DFT results

Within r2SCAN, orthorhombic TaWIr2 (space group #51) is found to have an unscreened Drude plasma energy of 6.24 eV, a lowest bare plasma energy over all polarisations of 5.69 eV, a position of the lowest plasmon resonance of 14.07 eV, an opaque-surface solar absorptance α_sol of 41 %, a visible light transmission (VLT) through a 10 nm film of 18 % and a width of the hyperbolic region of 0.00 eV.

Within r2SCAN, crystalline Ta3TiN4 in contact with a-ZrO2, with 7 O/nm² at the interface (remark: a learned potential made the glass; this method failed its lab check) is found to have an effective work function of 4.905 eV.

rhombohedral YMg2Ti3S8 (space group #166) was studied in r2SCAN shifted to the HSE06 gap, where its direct-transition absorption onset at α = 10 × 10⁴ cm⁻¹ equals 1.90 eV, its absorption coefficient at 589 nm from direct transitions equals 43 per μm and its ideal solar conversion efficiency of a 0.5 micron thick PV cell without phonon-assisted absorption equals 20.9 %.

monoclinic Y4CNSe2 (space group #10) was studied in r2SCAN, where its shear modulus of elasticity equals 74.2 GPa, its elastic modulus (E) equals 182 GPa, its lateral contraction ratio ν equals 0.22, its crystal density equals 5.75 g/cm3, its bulk modulus B equals 110 GPa and its universal anisotropy factor AU equals 0.17.

Within r2SCAN+rVV10, rhombohedral LiLuZn2Te4 (space group #160) is found to have an average volume per atom of 29.0 A^3/atom.

tetragonal Cu2CdGeTe4(001) grown on orthorhombic SiSe2(010) was studied in r2SCAN+rVV10 with HSE06 band edges, where its ΔEv (film relative to the substrate) equals 2.10 eV and its ΔEc (film relative to the substrate) equals -0.03 eV.

Within LDA, cubic NbW (space group #227) (under uniaxial strain of -3% in the [001] direction) (remark: without LO-TO splitting) is found to have a highest optical phonon frequency at Γ of 266 cm⁻¹.

Within HSE06, CdPb4Se5 (space group I4/mmm) (+2% biaxial strain in the (110) plane) is found to have a calculated min. direct gap of 1.199 eV, a mh* (harmonic average over directions) of 0.220 m0, an E_strained − E_unstrained of 7.245 meV per atom and a half-trace of the in-plane stress tensor (compression negative) of 1.847 GPa.

monoclinic Mn5Fe5Ga2 (space group #12) was studied in r2SCAN, where its bulk modulus K equals 118 GPa.

A neutral W vacancy in La2W3O12 (space group C2/c) (site 4e at 0 0.88 0.25, W-rich) was studied in r2SCAN, where its unrelaxed formation energy E_f equals 18.61 eV and its total moment difference (final − initial) equals 2 μ_B.

Within r2SCAN, cubic RhTe3 (space group #204) is found to have a heat of formation of -0.18 eV/atom.

Within r2SCAN, tetragonal SrIr2Ga2B (space group #123) is found to have an intraband plasma frequency of 3.46 eV, a square root of the mean-square Fermi velocity of 4.02 ×10⁵ m/s, a bulk resistivity × electron mean free path of 19.6 ×10⁻¹⁶ Ω m², a minimum plasma energy ħω_p of 3.28 eV, a largest intraband plasma frequency of 3.79 eV and a figure of merit ρλ along the optimal transport axis of 19.2 ×10⁻¹⁶ Ω m².

Within r2SCAN, rhombohedral CaScSe2 (space group #166) is found to have a real part of the dielectric function at 633 nm of 1.2 and an imaginary part of the dielectric function at 633 nm of 2.1.

ZrV3S6 (space group P6322) was studied in r2SCAN, where its intraband plasma frequency equals 0.53 eV, its square root of the mean-square Fermi velocity equals 0.74 ×10⁵ m/s, its bulk resistivity × electron mean free path equals 145 ×10⁻¹⁶ Ω m², its minimum plasma energy ħω_p equals 0.48 eV, its largest intraband plasma frequency equals 0.60 eV and its figure of merit ρλ along the optimal transport axis equals 115 ×10⁻¹⁶ Ω m².

Within r2SCAN, orthorhombic BaCuScTe3 (space group #63) is found to have a per-axis u_rms of Ba at T = 0 K of 4.2 pm and a per-axis u_rms of Ba at T = 300 K of 11.6 pm.

orthorhombic BaAuGe2 (space group #63) was studied in r2SCAN, where its average volume per atom equals 24.8 A^3/atom.

Within r2SCAN, tetragonal Na2UO4 (space group #139) is found to have a lattice parameter along the a axis of 4.335 Å, a lattice parameter c of 11.65 Å, a crystal density of 5.277 g/cm3 and a mean NN distance of 2.074 Å. In experiments on Na2UO4 (orthorhombic, Fmmm), the density is 5.51 g/cm³.

Within r2SCAN+rVV10, olivine-type Ca2SnS4 is found to have an average volume per atom of 26.4 A^3/atom.

Within r2SCAN, tetragonal NbRh (space group #123) is found to have a shear modulus of elasticity of 80.7 GPa, an elastic modulus (E) of 217 GPa, a lateral contraction ratio ν of 0.35, a crystal density of 10.4 g/cm3, a bulk modulus B of 237 GPa and a universal anisotropy factor AU of 1.8.

tetragonal Zr5InSb2 (space group #140) was studied in r2SCAN, where its modulus of the antimony nuclear quadrupole coupling e²Qq/h equals 163 MHz and its highest nuclear quadrupole resonance frequency of antimony equals 45.2 MHz.

Within r2SCAN, Zr4Mn3Fe3Co2 (space group P-6m2) is found to have a heat of formation of -0.20 eV/atom.

Within r2SCAN, orthorhombic Ta2OsIr2NiZn2 (space group #21) (under an applied pressure of 5 GPa) is found to have an average volume per atom of 14.2 A^3/atom.

Within r2SCAN, tetragonal Ba2CrO5 (space group #107) is found to have an effective mass of electrons of 2.90 m0.

Within PBEsol, cubic CaZnGe (space group #216) (at the lattice parameters of CaZnSn) is found to have an average DOS within approximately ±0.2 eV of the Fermi level of 0.114 states/eV per atom, a free-carrier plasma energy averaged over all directions of 1.655 eV and a ρ × λ (directional average) of 85.45 10⁻¹⁶ Ω m².

monoclinic C7H5BrS2 (space group #4) was studied in r2SCAN (remark: doubtful), where its effective mass of electrons equals 3.40 m0.

Within r2SCAN, orthorhombic La3Al (space group #59) is found to have a bulk resistivity times mean free path along the axis where the product is largest of 21.8 ×10⁻¹⁶ Ω m².

Within r2SCAN with HSE06 band edges, an aluminum-on-silicon substitution in thortveitite (Sc2Si2O7) (space group #12) (growth conditions giving the lowest defect formation energy) is found to have an E_form (EF at midgap) of 0.20 eV.

Within r2SCAN shifted to the HSE06 gap + spin-orbit coupling, monoclinic TlPb2LaS4 (space group #10) is found to have a calculated absorption onset relative to the band gap of 0.27 eV, a direct-transition absorption onset at α = 10 × 10⁴ cm⁻¹ of 2.08 eV, an absorption coefficient at 589 nm from direct transitions of 11 per μm and an ideal solar conversion efficiency of a 0.5 micron thick PV cell without phonon-assisted absorption of 19.6 %.

orthorhombic CoNi3Ge2Si2 (space group #31) was studied in r2SCAN, where its heat of formation equals -0.33 eV/atom.

tetragonal HfNb5Mn4Ru2 (space group #107) (dopants on mutually distant sites) was studied in BEEF-vdW, where its average DOS within approximately ±0.4 eV of the Fermi level equals 0.616 states/eV per atom.

Within r2SCAN+rVV10 with HSE06 band edges, an aluminum-on-zinc substitution in orthorhombic CdZn4Te4S (space group #44) (4d position, fractional coordinates 0, 0.41, 0.05, optimal growth conditions for forming this defect) is found to have an E_form (EF at midgap) of 0.48 eV.

Ca2AgSi2 (space group C2/m) was studied in r2SCAN, where its average volume per atom equals 22.1 A^3/atom.